Simulation summary

At the r2SCAN level, Cd$_{3}$SeF$_{4}$ in Cc shows a volume of 17.7 Å³/atom.

At the HSE06 level, Mg on Ga's site next to interstitial H in zinc-blende GaAs in F-43m shows a binding energy (positive if they attract) (Mg_Ga(-1) + H_i(+1) → Mg_Ga–H_i(0)) of 0.62 eV and a binding energy (positive if they attract) (Mg_Ga(-1) + H_i(-1) → Mg_Ga–H_i(-2)) of -0.15 eV.